Computed values

r2SCAN+rVV10 gives BeCu2SiS4 in Pnma, #62 a unit cell volume (Z = 4) of 540.2 Å³ and a volume per atom of 16.88 Å³.